Simulation summary

* GdYScSbO7 in Imma: DFT (r2SCAN) average Gd vibrational frequency ωav 119 cm-1, average Y vibrational frequency ωav 164 cm-1, average Sc vibrational frequency ωav 288 cm-1, average Sb vibrational frequency ωav 251 cm-1, average O vibrational frequency ωav 433 cm-1
* Bi2ZnPdO6 in R3: DFT (r2SCAN) frequency of the most intense IR-active phonon 201 cm-1, IIR of the strongest band 1334 km/mol, summed IR intensity ΣI_IR 8383 km/mol, highest longitudinal-optic (LO) polar mode frequency 617 cm-1
* CaPbN in P4/nmm: r²SCAN+rVV10 formation energy per atom -0.61 eV/atom
* Y2SiO5 in Pnma: DFT (r2SCAN) 4d orbital population per Y atom (occupied states) 1.1, barycentre of the filled part of the Y 4d band referenced to the valence band edge Ev -3.02 eV, 3p orbital population per Si atom (occupied states) 0.9, barycentre of the filled part of the Si 3p band referenced to the valence band edge Ev -4.73 eV, 2p orbital population per O atom (occupied states) 5.0, barycentre of the filled part of the O 2p band referenced to the valence band edge Ev -2.62 eV
* SrCaCdBr6 in P-31c: r²SCAN+rVV10 conduction-band effective mass 0.50 m₀
* RbHCl2 in I4/mcm: r²SCAN+D4 average high-frequency dielectric constant 2.431, polarization-averaged long-wavelength refractive index 1.559, optical anisotropy Δn (ne − no) -0.112
* PbZn4SiTeO10 in Pnma: DFT (r2SCAN) electronic band gap at the r2SCAN level without SOC 3.19 eV
* MgB4 in Pnma, (100) biaxial strain, ε = +1.2%: M06-HF calculated band gap 4.00 eV
* BaPt3Cu2 in P6/mmm: OFR2 density of electronic states g(E) within roughly 0.2 eV on either side of the Fermi level 0.516 states/eV per atom
* TaVMoRu in P4mm: DFT (r2SCAN) mean Bader charge on tantalum atoms 0.92 e, mean Bader charge on vanadium atoms 0.89 e, mean Bader charge on molybdenum atoms -0.58 e, mean Bader charge on ruthenium atoms -1.23 e
* LaMg16Al12 in R3m: DFT (r2SCAN) N_5d(EF) of La in states/(eV·La atom) 0.76, N_4f(EF) of La in states/(eV·La atom) 0.097, N_3p(EF) of Al in states/(eV·Al atom) 0.27
* Pb2InI5 in I4/mcm: r²SCAN+rVV10 energy separation ΔE to the next valence band 0.15 eV